Calculated properties

Co3S4 (Fd-3m)
functional: r2SCAN and HSE06
strongest infrared line: 377 cm-1
strongest infrared line's intensity: 195 km/mol
total infrared intensity: 501 km/mol
highest polar longitudinal frequency: 381 cm-1

PdTi (P4/mmm), (110)-oriented surface, film 9.9 angstroms in thickness
functional: PBEsol
surface energy: 2.16 J/m2

CaWSbO6 (C2/c)
functional: r2SCAN+U
calculated band gap: 1.52 eV

YNi2Zn3 (P6/mmm)
functional: r2SCAN
volume: 15.0 Å³/atom

SnTa (I4/mmm)
functional: SCAN
density of states within about 0.2 eV of the Fermi level: 0.717 states/eV per atom
mean Fermi velocity: 3.918 10⁵ m/s

CoSb2O6 (P321)
functional: r2SCAN+U
effective density of valence states at 300 K: 7.1e+20 per cm³
distance to the next valence band of its spin: 0.00 eV
distance to the valence top of the other spin: 0.06 eV

Ba2Pd2Bi (C2/c)
functional: r2SCAN+rVV10
calculated band gap: 0.00 eV

Cu2BiSbS2F4 (Amm2)
functional: LDA
remark: doubtful
hole mass (harmonic mean over directions): 0.653 m_e